## ZnFe2V3O11 in P-1
r²SCAN+U results
bulk over shear modulus: 2.62
longitudinal sound speed: 6.17 km/s
transverse sound speed: 3.10 km/s
mean sound speed: 3.48 km/s
Debye temperature: 449 K
minimum lattice thermal conductivity: 1.3 W/(m K)

## CaNiH3BP2O10 in C2/c, no. 15
r²SCAN+U results
elastic constant (C11): 174 GPa
elastic constant (C12): 29.8 GPa
elastic constant (C13): 46.8 GPa
elastic constant (C22): 126 GPa
elastic constant (C23): 61.1 GPa
elastic constant (C33): 168 GPa

## NaMg5CdInO8 in P-1
HSE06 results
computed band gap: 3.51 eV

## K2MgMo2O8·2H2O in P-1, no. 2
r2SCAN results
shear modulus: 19.4 GPa
Young's modulus: 49.6 GPa
Poisson ratio: 0.28
density: 3.05 g/cm³
hydrostatic bulk modulus: 36.3 GPa
universal anisotropy index: 1.4
measured: density = 3.037 g/cm³ (triclinic, X-ray density, X-ray powder diffraction)